First-principles data

compound & space group & system & method & remark & result \\
\hline
La$_3$Co$_7$Cu$_2$ & R-3m & - & r²SCAN & - & V/N 16.0 Å3/atom \\
RbFe(SeO$_4$)$_2$ & P321 & - & HSE & - & calculated energy gap 3.59 eV \\
CsAtF & I4/mmm & - & r2SCAN+rVV10 & - & in-plane electron effective mass m*$_{ab}$ 1.3 m0; m$_e$* along c 0.52 m0 \\
TaRuAs & F-43m & nitrogen-for-arsenic substitution (NAs) & r2SCAN with HSE06 band edges & further charges may be stable & transition level (0/2+) above E$_v$ 0.08 eV; transition level (0/2+) below E$_c$ 1.25 eV; acceptor level (-/0) above E$_v$ 0.74 eV; acceptor level (-/0) below E$_c$ 0.59 eV; double acceptor level (2-/-) above E$_v$ 0.85 eV; double acceptor level (2-/-) below E$_c$ 0.48 eV \\
BaCuAl$_2$ & R3m & - & r²SCAN & - & Ba 5d contribution to N(E$_F$) in states per eV per Ba atom 0.85; Cu 3d contribution to N(E$_F$) in states per eV per Cu atom 0.088; Al 3p contribution to N(E$_F$) in states per eV per Al atom 0.49 \\
MgZnSe2 & P3m1 & electrons & r2SCAN + spin-orbit coupling & - & largest ratio of power factor to scattering time at room temperature 1.7 ×10¹⁰ W/(m K² s); largest ratio of power factor to scattering time at 600 K 13 ×10¹⁰ W/(m K² s); largest ratio of power factor to scattering time at 900 K 34 ×10¹⁰ W/(m K² s) \\
BaAg$_2$GeSe$_3$S & P1 & - & r2SCAN + spin-orbit coupling & The undoped crystal's own electrons and holes change the coefficient by 10 μV/K or more up to 10¹⁹ per cm³ at 900 K, and the second set's often at heavier doping and lower temperature too. Those values hang on the gap, and on giving electrons and holes the same relaxation time. r2SCAN usually makes a gap too narrow. HSE06 gives these bands a gap of 1.13 eV & undoped electrical conductivity over relaxation time along the best-conducting direction at room temperature 1.1e-05 ×10¹⁸ per Ω m s; undoped electrical conductivity over relaxation time along the best-conducting direction at 600 K 0.011 ×10¹⁸ per Ω m s; undoped electrical conductivity over relaxation time along the best-conducting direction at 900 K 0.14 ×10¹⁸ per Ω m s; second-largest principal value of intrinsic σ/τ at room temperature 9.8e-06 ×10¹⁸ per Ω m s; second-largest principal value of intrinsic σ/τ at 600 K 0.0096 ×10¹⁸ per Ω m s; second-largest principal value of intrinsic σ/τ at 900 K 0.12 ×10¹⁸ per Ω m s \\
Ta3VN4 & P-6m2 & - & r²SCAN & - & G 253 GPa; modulus of elasticity in tension 612 GPa \\